DFT results

Task: estimate the DFT-r2SCAN result for half-Heusler TiRhSb.
Answer: hole Fröhlich polaron binding energy 13 meV and Fröhlich polaron binding energy E_p (electron) 11 meV

Q: What does DFT-r2SCAN give for BaNiO₂ in Cmcm?
A: The hole Fröhlich polaron binding energy is 150 meV and the Fröhlich polaron binding energy E_p (electron) is 122 meV.

Task: estimate the DFT-r2SCAN result for dreyerite (BiVO₄).
Answer: hole Fröhlich polaron binding energy 138 meV and Fröhlich polaron binding energy E_p (electron) 220 meV

Q: What does DFT-r2SCAN give for anti-ReO3 Cu₃N?
A: The hole Fröhlich polaron binding energy is 2 meV and the Fröhlich polaron binding energy E_p (electron) is 1 meV.

Task: estimate the DFT-r2SCAN result for Dy2O3 in P-3m1.
Answer: hole Fröhlich polaron binding energy 186 meV and Fröhlich polaron binding energy E_p (electron) 157 meV

Task: estimate the DFT-r2SCAN result for tetragonal PbTiO3 in P4mm.
Answer: hole Fröhlich polaron binding energy 104 meV and Fröhlich polaron binding energy E_p (electron) 158 meV

Q: What does DFT-r2SCAN give for Ge(TeO₃)₂ in P2₁/c?
A: The hole Fröhlich polaron binding energy is 245 meV and the Fröhlich polaron binding energy E_p (electron) is 203 meV.

Task: estimate the DFT-r2SCAN result for rutile GeO₂ in P4₂/mnm.
Answer: hole Fröhlich polaron binding energy 216 meV and Fröhlich polaron binding energy E_p (electron) 96 meV